Simulation summary

We ran DFT-LDA on NiGe (P4/nmm, No. 129) and found that its DOS near E_F (about ±0.2 eV) is 0.320 states/eV per atom and its average electron speed at the Fermi level is 5.910 10⁵ m/s.
When MgCN₂ (R3̄m, No. 166) (+2.25% (0001) biaxial strain) is calculated with DFT-LDA, the theoretical lowest direct bandgap is 4.289 eV.